DFT results

Compound & Symmetry & Functional & Permittivity at 633 nm (ε1) & Permittivity at 633 nm (ε2) \\
\hline
Ca$_3$Pt$_3$Zn & No. 63 & DFT-r2SCAN & -2.8 & 12 \\
CaIn$_2$La & No. 225 & DFT-r2SCAN & -3.7 & 30 \\
AgZr$_8$ & No. 139 & DFT-r2SCAN & -5.1 & 16 \\
In$_9$Y$_3$Zn$_2$ & No. 71 & DFT-r2SCAN & -8.1 & 30 \\
SrY3Mg4 & P4/mmm & DFT-r2SCAN & -4.0 & 14 \\
MnTi$_2$ & No. 139 & DFT-r2SCAN & 9.5 & 26 \\
AgNb$_2$S$_4$ & No. 156 & r2SCAN+rVV10 & 12 & 4.9 \\
Hf5N4 & I4/m & DFT-r2SCAN & -0.80 & 26 \\
AlCu$_2$GeTe$_4$ & No. 121 & r2SCAN+rVV10 & 7.2 & 5.4 \\
Rh$_2$SnZr & No. 59 & DFT-r2SCAN & 12 & 20 \\
Ca$_2$Ni$_{12}$P$_7$ & No. 174 & DFT-r2SCAN & -2.5 & 16 \\
LaIn & Cmcm & DFT-r2SCAN & 2.2 & 20 \\
Ba$_3$Ga$_9$Ni$_2$ & No. 71 & DFT-r2SCAN & -1.8 & 22 \\
SmPd2Al3 & P6/mmm & DFT-r2SCAN & -0.96 & 11 \\
YScAsTe & R3m & r2SCAN+rVV10 & 9.2 & 8.2 \\
AsCTaTi & No. 164 & DFT-r2SCAN & 2.1 & 19 \\
CaYGaGe & Amm2 & DFT-r2SCAN & 4.1 & 15 \\
Hf$_2$IrMn & No. 123 & DFT-r2SCAN & 9.9 & 19 \\
Fe$_3$MnTi$_2$ & No. 194 & DFT-r2SCAN & -1.3 & 33 \\
AlIn$_6$Mg$_5$ & No. 71 & DFT-r2SCAN & -37 & 26 \\
C14 Fe$_2$Nb & - & DFT-r2SCAN & 1.9 & 34 \\
Sr2Ir4SbAs3 & P-4m2 & DFT-r2SCAN & -3.5 & 14 \\
Ca2Ni5Ga4 & Fmmm & DFT-r2SCAN & -6.3 & 13 \\
Cd$_2$GaPt$_3$ & No. 166 & DFT-r2SCAN & -2.3 & 21 \\